Simulation summary

| crystal | symmetry | case | method | energy relative to the unstrained cell [meV/atom] | mean in-plane stress, positive in tension [GPa] |
|---|---|---|---|---|---|
| NaK2RbBr4 | P2/m | +3% biaxial strain in the (001) plane, other dimensions held | PBEsol | 6.276 | 0.915 |
| SnGaSe3 | P-31m | +1.5% biaxial strain in the (0001) plane | r²SCAN+rVV10 | 4.743 | 1.947 |